First-principles data

compound; functional; remark; result
NiSi2(110)/GeSe monolayer contact; r2SCAN+rVV10; -; "unrelaxed work of separation 0.685 J/m²; spacing 2.942 Å; work function of the contact 4.993 eV; change of vacuum level on adding the sheet -0.505 eV"
Au(100)/WS2 monolayer contact; r2SCAN+rVV10; -; "unrelaxed work of separation 0.654 J/m²; spacing 2.78 Å; work function of the contact 5.19 eV; change of vacuum level on adding the sheet -0.492 eV"
Pb(100)/WSe2 monolayer contact; r2SCAN+rVV10; -; "unrelaxed work of separation 0.346 J/m²; spacing 3.429 Å; work function of the contact 3.982 eV; change of vacuum level on adding the sheet 0.168 eV"
Nb2CS2/SnSe2 monolayer contact; r2SCAN+rVV10; -; "unrelaxed work of separation 0.266 J/m²; spacing 3.33 Å; work function of the contact 5.80 eV; change of vacuum level on adding the sheet -0.123 eV"
NbC(100)/ZrSe2 monolayer contact; r2SCAN+rVV10; -; "unrelaxed work of separation 0.915 J/m²; spacing 2.85 Å; work function of the contact 3.76 eV; change of vacuum level on adding the sheet 1.26 eV"
TiN(110)/PtSe2 monolayer contact; r2SCAN+rVV10; the sheet didn't stay whole; "unrelaxed work of separation 1.565 J/m²; spacing 2.486 Å; work function of the contact 3.100 eV; change of vacuum level on adding the sheet 1.711 eV"
PdTe2/WSi2N4 monolayer contact; r2SCAN+rVV10; -; "unrelaxed work of separation 0.276 J/m²; spacing 3.53 Å; work function of the contact 4.80 eV; change of vacuum level on adding the sheet -0.220 eV"
RuAl(110)/MoSi2N4 monolayer contact; r2SCAN+rVV10; -; "unrelaxed work of separation 0.415 J/m²; spacing 3.32 Å; work function of the contact 4.880 eV; change of vacuum level on adding the sheet -0.761 eV"
Sb(01-12)/GeSe monolayer contact; r2SCAN+rVV10; -; "unrelaxed work of separation 0.415 J/m²; spacing 3.30 Å; work function of the contact 4.22 eV; change of vacuum level on adding the sheet 0.140 eV"
monolayer MoS2 on Ta2Se; r2SCAN+rVV10; -; "unrelaxed work of separation 0.361 J/m²; spacing 3.275 Å; work function of the contact 3.754 eV; change of vacuum level on adding the sheet 0.638 eV"
Ag(110)/antimonene monolayer contact; r2SCAN+rVV10; -; "unrelaxed work of separation 0.913 J/m²; spacing 2.39 Å; work function of the contact 4.19 eV; change of vacuum level on adding the sheet -0.0679 eV"
monolayer α-In2Se3 (tetrahedral In down) on Os(0001); r2SCAN+rVV10; the sheet didn't stay whole; "unrelaxed work of separation 2.473 J/m²; spacing 2.229 Å; work function of the contact 5.511 eV; change of vacuum level on adding the sheet -0.180 eV"
RuAl(110)/SnS2 monolayer contact; r2SCAN+rVV10; the sheet didn't stay whole; "unrelaxed work of separation 5.45 J/m²; spacing 1.81 Å; work function of the contact 4.85 eV; change of vacuum level on adding the sheet 0.946 eV"
Y(0001)/MoTe2 monolayer contact; r2SCAN+rVV10; -; "unrelaxed work of separation 1.760 J/m²; spacing 2.647 Å; work function of the contact 3.316 eV; change of vacuum level on adding the sheet 1.064 eV"
Mg(10-10)/h-BN monolayer contact; r2SCAN+rVV10; -; "unrelaxed work of separation 0.214 J/m²; spacing 3.591 Å; work function of the contact 3.645 eV; change of vacuum level on adding the sheet -0.444 eV"
W(111)/HfSe2 monolayer contact; r2SCAN+rVV10; -; "unrelaxed work of separation 1.65 J/m²; spacing 1.96 Å; work function of the contact 4.20 eV"
NiSi2(111)/PtS2 monolayer contact; r2SCAN+rVV10; -; "unrelaxed work of separation 0.662 J/m²; spacing 2.35 Å; work function of the contact 4.48 eV; change of vacuum level on adding the sheet 0.653 eV"